Computed values

Within DFT-r2SCAN, hexagonal ErHg$_{3}$ in P6$_{3}$/mmc is found to have a permittivity at 633 nm (ε1) of -16 and a permittivity at 633 nm (ε2) of 14. orthorhombic Ta$_{2}$Ru$_{3}$Pt$_{3}$ in Pmmm was studied in DFT-r2SCAN, where its permittivity at 633 nm (ε1) equals 19 and its permittivity at 633 nm (ε2) equals 39. Within DFT-r2SCAN, SrSc2Pd9 in R-3m is found to have a permittivity at 633 nm (ε1) of -6.5 and a permittivity at 633 nm (ε2) of 20. Within DFT-r2SCAN, monoclinic Ca$_{2}$GaGe in P2$_{1}$/m is found to have a permittivity at 633 nm (ε1) of 9.4 and a permittivity at 633 nm (ε2) of 17. Within DFT-r2SCAN, orthorhombic Ti$_{2}$Zn$_{5}$Si in Pbam is found to have a permittivity at 633 nm (ε1) of 4.3 and a permittivity at 633 nm (ε2) of 20. Within DFT-r2SCAN, hexagonal BaSr in P$\bar{6}$m2 is found to have a permittivity at 633 nm (ε1) of -1.7 and a permittivity at 633 nm (ε2) of 13. Within DFT-r2SCAN, tetragonal CaPd$_{12}$Sn$_{3}$ in P4/mmm is found to have a permittivity at 633 nm (ε1) of -7.0 and a permittivity at 633 nm (ε2) of 29. Within DFT-r2SCAN, NaLi3Ge2 in Pnma is found to have a permittivity at 633 nm (ε1) of 4.4 and a permittivity at 633 nm (ε2) of 5.1. Within DFT-r2SCAN, La4PtAg2In in R-3m is found to have a permittivity at 633 nm (ε1) of -1.3 and a permittivity at 633 nm (ε2) of 18. orthorhombic ZrTaPd$_{4}$ in Cmmm was studied in DFT-r2SCAN, where its permittivity at 633 nm (ε1) equals 14 and its permittivity at 633 nm (ε2) equals 11. trigonal Zn$_{3}$Ga$_{4}$Al$_{2}$ in P3m1 was studied in DFT-r2SCAN, where its permittivity at 633 nm (ε1) equals -57 and its permittivity at 633 nm (ε2) equals 18. Within DFT-r2SCAN, HfTi2C in R-3m is found to have a permittivity at 633 nm (ε1) of 4.8 and a permittivity at 633 nm (ε2) of 12.